DFT results

Crystal  Space group  Functional  Result
trigonal V2S2SeTe  P3m1  PBE+D3(BJ)  conventional cell volume 111.8 Å³; number of formula units Z 1
orthorhombic Zr2Sn  Pnma  PET-MAD-S 1.6 (machine-learned potential)  conventional cell volume (12 atoms) 269.0 Å³; volume per atom 22.42 Å³
RbCo2O3  R-3m  PBE+U  conventional cell volume (hexagonal axes) 558.4 Å³; number of atoms in the cell 36
rhombohedral ZrPtSi2  R-3m  r²SCAN  conventional cell volume (hexagonal axes, Z = 3) 197.1 Å³
tetragonal Ca4GaGe  P4/mmm  r²SCAN  conventional cell volume (Z = 1) 190.9 Å³
Na6MnF8  Fm-3m  r2SCAN+U  conventional cell volume 787.2 Å³; number of atoms in the cell 60
KF  Fm-3m  GGA-PBE  conventional cell volume 159.4 Å³; number of atoms in the cell 8
double perovskite La2MgHfO6  -  HSE  conventional cell volume (20 atoms) 262.6 Å³